First-principles data

Calculations on Ga2AlP2As (I-4m2, tetragonal) with PBEsol yield a cell volume (Z = 2) of 252.5 Å³.

Calculations on Nb2CN (P3m1) with PBEsol yield a volume of the conventional unit cell (Z = 1) of 53.36 Å³ and a volume per atom of 13.34 Å³.

Calculations on InAl2NAs2 (P3m1, trigonal) with vdW-DF3-opt2 yield a volume of the unit cell (Z = 1) of 122.6 Å³.

Calculations on Ca5Ga2As6 (Pbam) with r2SCAN yield a unit-cell volume (Z = 2) of 623.4 Å³.

Calculations on ScCu2Al (Fm-3m, cubic) with optB88-vdW yield a unit cell volume (Z = 4) of 240.2 Å³.

With mBEEF, we obtain for ordered TaAs0.5P0.5 (Pmc21, orthorhombic) a unit-cell volume of 130.9 Å³ and a number of atoms in the cell of 8.

With r2SCAN, we obtain for Ho2TaNbC4 (Imma) a cell volume of 417.0 Å³, a number of formula units Z of 4 and a volume per atom of 13.03 Å³.

With r2SCAN, we obtain for TaWSi4 (Cmmm, orthorhombic) a cell volume (12 atoms) of 167.1 Å³.